Simulation summary

We ran r²SCAN on PuNi4 [C2/m] and found that its magnetic moment is 0.73 μB per atom.
When Sr2CuI6 [C2/m] is calculated with r²SCAN, the magnetic moment is 0.10 μB per atom.
We ran r²SCAN on orthorhombic CoIr5 [#38] and found that its magnetic moment is 0.00 μB per atom.
We ran r²SCAN on trigonal HfTa9Nb2C6 [#157] and found that its magnetic moment is 0.00 μB per atom.